O2 Pu2 S1 in P63/mmc; hybrid DFT (HSE06); calculated energy band gap: 1.79 eV
silver cobalt scandium chloride (AgCoScCl6) in P-31c; r2SCAN+U; calculated energy band gap: 2.59 eV
α-SrSiO3 in C2/c; hybrid DFT (HSE06); calculated energy band gap: 6.42 eV
Ag2 Be1 Ge1 S4 in I-4; hybrid DFT (HSE06); calculated energy band gap: 2.69 eV
rubidium copper vanadium chloride (Rb3Cu2VCl9) in P-3m1; r2SCAN+U+rVV10; calculated energy band gap: 0.00 eV
rhodium niobium telluride (RhNb3Te6) in P6322; DFT (r2SCAN); calculated energy band gap: 0.00 eV
V3Cu in Cmmm, (010) surface, 3.9 Å film; vdW-DF-C09; calculated energy band gap: 0.00 eV
Y-Mn-Ga compound Y6MnGa2 in P-62m; DFT (r2SCAN); calculated energy band gap: 0.00 eV
CBrN in Pmmn, -0.8% biaxial strain in the (010) plane; DD-r2SCANH; calculated energy band gap: 8.64 eV
Mo2CrRuN4 in P-3m1, (10-10) surface, 4.9 Å film; hybrid DFT (HSE06); calculated energy band gap: 0.00 eV
Ge1 O7 Sc2 Sn1 in Cm; hybrid DFT (HSE06); calculated energy band gap: 5.42 eV
C14 Cl8 S2 in P21/c; HSE06+D3; calculated energy band gap: 3.10 eV